First-principles data

According to DFT (r2SCAN), a neutral Ag vacancy (site 1 of 2) in Ag2TlBiCl6 (R3) (30-atom cell) (remark: doubtful: the moment doesn't fit the electron count, so bands are partly filled on this k-mesh) has a net spin magnetization integrated over the cell of 0.643 μB and a highest spin moment of any atom of 0.142 μB.

At the DFT-LDA level, a neutral Cr interstitial in CuGaCr4S8 (F-43m) (28-atom cell) (remark: not the ground state) shows a net spin magnetization integrated over the cell of 28.04 μB and a highest spin moment of any atom of 3.716 μB.